First-principles data

monoclinic Y2O(CN2)2 [#15], at T = 300 K by r2SCAN -> lattice thermal conductivity within one 100 nm grain (a) 3.2 W/(m K), lattice thermal conductivity within one 100 nm grain (b) 3.2 W/(m K), lattice thermal conductivity within one 100 nm grain (c) 3.7 W/(m K)
orthorhombic La4O4SeS2 [#38], at T = 600 K by r2SCAN -> lattice thermal conductivity within one 100 nm grain (a) 2.8 W/(m K), lattice thermal conductivity within one 100 nm grain (b) 3.2 W/(m K), lattice thermal conductivity within one 100 nm grain (c) 1.3 W/(m K)
monoclinic Ag2CdSiSeS3 [#8], at T = 300 K by r2SCAN -> lattice thermal conductivity within one 100 nm grain (a) 0.50 W/(m K), lattice thermal conductivity within one 100 nm grain (b) 0.46 W/(m K), lattice thermal conductivity within one 100 nm grain (c) 0.43 W/(m K)
hexagonal Zn2Ni3O8 [#186], at T = 600 K by r2SCAN+U -> lattice thermal conductivity within one 100 nm grain (a) 5.8 W/(m K), lattice thermal conductivity within one 100 nm grain (b) 5.8 W/(m K), lattice thermal conductivity within one 100 nm grain (c) 2.9 W/(m K)